Calculated properties

With r2SCAN+rVV10, we obtain for TiSi$_6$(BH$_4$)$_4$F$_{24}$ (I222, No. 23) an enthalpy of formation of -2.0 eV atom⁻¹.
With PET-OMAD-S (machine-learned potential), we obtain for LaScPd$_2$InGa (P2/c, No. 13) ((2,2) superlattice) an enthalpy of formation of -0.8 eV atom⁻¹.
Calculations on LiMg$_3$Rh$_2$ (P-3m1, No. 164) with DFT (r2SCAN) yield an enthalpy of formation of -0.4 eV atom⁻¹.
With MS-B86bl, we obtain for In$_3$AlN$_3$P (Cm, No. 8) an enthalpy of formation of -0.1 eV atom⁻¹.